First-principles data

With DFT (r2SCAN), we obtain for the Ge(i) defect in orthorhombic Ca2ScO3 (Immm) (remark: with the framework broken) a binding energy (BE) of one additional Ge atom of -3.15 eV.